Simulation summary

Crystal, Symmetry, Method, Remark, Strong-absorption onset (α = 10 μm⁻¹) [eV], Reflectance at 589 nm [%], n at 589 nm, Absorption index k at 589 nm, n at 193 nm, Absorption index k at 193 nm
cubic AlO6RuSr2, Fm-3m, r2SCAN, not the ground state, 2.037, 30.33, 3.325, 0.621, 2.044, 0.675
monoclinic Al4As4CdS, Cm, r2SCAN0, -, 4.321, 21.00, 2.691, 0.000, 2.662, 2.975